DFT results

| crystal | space group | method | principal EFG component Vzz at the La site [×10²¹ V/m²] | EFG asymmetry (La) | magnitude of the La quadrupole coupling constant [MHz] | highest nuclear quadrupole resonance frequency of lanthanum [MHz] |
|---|---|---|---|---|---|---|
| LaEuPt2 | Amm2 | r²SCAN | 1.92 | 0.51 | 9.55 | 1.99 |